Simulation summary

| crystal | space group | system | method | result |
|---|---|---|---|---|
| orthorhombic hafnium zirconium cadmium carbide HfZrCdC | Amm2 | 1:1 superlattice | PBEsol | density of states within about 0.4 eV of the Fermi level 0.415 states/eV per atom |
| trigonal thallium copper technetium bromide TlCuTcBr$_{6}$ | P312 | - | r2SCAN+rVV10 | electron mass (in the ab plane) 2.9 m_e; electron mass (along c) 18 m_e |
| orthorhombic calcium copper oxide Ca$_{4}$Cu$_{5}$O$_{10}$ | Cmme | - | r2SCAN+U | formation energy -1.85 eV per atom |
| tetragonal CsCl$_{2}$F | P4/mmm | - | r2SCAN+rVV10 | mean Bader basin volume (Cs) 35.9 Å³; mean Bader basin volume (Cl) 30.5 Å³; mean Bader basin volume (F) 14.1 Å³ |
| tetragonal strontium rhodium tin antimonide SrRh$_{2}$SnSb | P4/nmm | - | r2SCAN | states at the Fermi level 0.53 per eV per atom |
| α-V$_{2}$Sr$_{2}$O$_{7}$ | - | for T = 300 K | r2SCAN | lattice thermal conductivity within one 100 nm grain (a) 1.0 W/(m K); lattice thermal conductivity within one 100 nm grain (b) 0.95 W/(m K); lattice thermal conductivity within one 100 nm grain (c) 1.1 W/(m K) |
| BaGe2O5 | Cmce | Ba vacancy, in the growth that favours it most | r2SCAN with HSE06 band edges | formation energy with Fermi level in mid gap 2.14 eV |
| film of cubic K$_{2}$Se(111) on cubic BaS(100) | - | - | r2SCAN+rVV10 | work of separation 0.359 J/m²; shortest distance across 3.06 Å; interface dipole -1.05 eV |